QSGW predicts that TlTaF6 [R-3m] has a computed energy band gap of 10.3 eV.
HSE predicts that C3H10N10O2 [P-1] has a computed energy band gap of 4.4 eV.